Task: estimate the DFT-r2SCAN result for a tetragonal Gd$_{2}$Ta$_{2}$O$_{5}$N$_{2}$(101) slab (I4$_{1}$22).
Answer: specific surface energy 1.27 J m-2

Task: estimate the r²SCAN+rVV10 result for the (010) surface of Hg4SeS3 (Pmn21).
Answer: specific surface energy 0.31 J m-2

Task: estimate the WC result for the (100) surface of Tl2HgSnTe4 (I-42m) (12.6 Å film) (remark: doubtful: it includes the strain energy of another functional's geometry).
Answer: specific surface energy 0.18 J m-2

Q: What does r²SCAN+rVV10 give for a hexagonal LiCa$_{2}$AsSe(11$\bar{2}$0) slab (P6$_{3}$/mmc)?
A: The specific surface energy is 0.91 J m-2.

Task: estimate the PET-OMat-S (machine-learned potential) result for a rhombohedral SnZrBr$_{6}$(11$\bar{2}$0) slab (R$\bar{3}$) (17.1 Å thick layer).
Answer: specific surface energy 0.08 J m-2

Q: What does DFT-r2SCAN give for a monoclinic Ca$_{2}$Bi$_{2}$O$_{7}$(31$\bar{2}$) slab (C2/c) (remark: may be polar)?
A: The specific surface energy is 0.99 J m-2.

Task: estimate the DFT-r2SCAN result for a tetragonal RbKBi$_{2}$O$_{6}$(001) slab (P4/mmm).
Answer: specific surface energy 0.66 J m-2

Task: estimate the DFT-r2SCAN result for a tetragonal LiAu$_{7}$Al$_{2}$(112) slab (I4/mmm).
Answer: specific surface energy 0.92 J m-2

Task: estimate the DFT-r2SCAN result for the (100) surface plane of tetragonal magnesium tantalate (MgTa$_{2}$O$_{6}$) (P4$_{2}$/mnm) (terminated by 3 O, with MgTa$_{2}$ beneath).
Answer: specific surface energy 1.29 J m-2

Task: estimate the DFT-r2SCAN result for a monoclinic Zn$_{3}$TeS$_{2}$(010) slab (Cc) (ZnTeS-terminated, with Zn beneath).
Answer: specific surface energy 0.37 J m-2

Q: What does DFT-r2SCAN give for an orthorhombic Pd$_{2}$Al(013) slab (Pnma)?
A: The specific surface energy is 1.62 J m-2.

Q: What does DFT-r2SCAN give for a β1-Cu$_{3}$Al(110) slab?
A: The specific surface energy is 1.59 J m-2.

Task: estimate the DFT-r2SCAN result for the (10-14) surface of CaVO2 (R-3m).
Answer: specific surface energy 1.03 J m-2

Q: What does DFT-r2SCAN give for an orthorhombic Er$_{2}$CuGe$_{6}$(111) slab (Amm2)?
A: The specific surface energy is 0.94 J m-2.

Task: estimate the r²SCAN+rVV10 result for a wurtz-stannite AgCd$_{2}$GaSe$_{4}$(010) slab (Pmn2$_{1}$) (Cd$_{2}$Se$_{2}$-terminated, with GaSe beneath).
Answer: specific surface energy 0.41 J m-2

Task: estimate the DFT-PBEsol result for the (100) surface of Fr2MoOCl5 (I4mm) (3.6 Å film).
Answer: specific surface energy 0.12 J m-2